Within r2SCAN, AlCuZr2 (P4/mmm) is found to have an interband ε2 at 3 eV of 14 and an interband ε2 at 5 eV of 8.9.